| compound | symmetry | case | method | result |
|---|---|---|---|---|
| Hf5Pt3 | P-4m2 | +3% uniaxial strain along [001] | PET-MAD-S 1.6 (machine-learned potential) | minimum optical phonon frequency ω_min at the Γ point (imaginary modes negative) 56.18 cm-1 |
| BaCuO4 | P-1 | - | DFT-r2SCAN | minimum optical phonon frequency ω_min at the Γ point (imaginary modes negative) 81.10 cm-1 |
| Nb2Cu | Fmmm | - | DFT-PBEsol | minimum optical phonon frequency ω_min at the Γ point (imaginary modes negative) 115.8 cm-1 |
| MgLaLuSiO6 | R3 | - | DFT-PBEsol | minimum optical phonon frequency ω_min at the Γ point (imaginary modes negative) 113.5 cm-1; mean electronic dielectric constant ε∞ 4.411; directionally averaged long-wavelength refractive index 2.100; Δn (ne − no) -0.032 |